DFT results

* tetragonal CrRh6Ag (#123): DFT (r2SCAN) (remark: another spin order may be lower) net magnetic moment 0.92 μB/formula unit
* Pd2As (Cmc21): DFT (r2SCAN) net moment per formula unit 0.00 μB
* monoclinic Li2BiInS4 (#13): DFT (r2SCAN) magnetic moment 0.00 μB/formula unit
* orthorhombic CaMg4Au (#51): DFT (r2SCAN) net moment m per formula unit 0.00 μ_B
* Bi2RuO6 (P42/mnm): DFT (r2SCAN) net moment m per formula unit 0.00 μ_B
* orthorhombic Y2MnFe2 (#59): DFT (r2SCAN) total magnetic moment per formula unit 0.00 μB
* cubic ZnW2O4 (#227): DFT (r2SCAN) net magnetic moment 0.00 μB per formula unit
* Ra3MnO5 (I4/mcm): r2SCAN+U total magnetic moment per formula unit 0.00 μB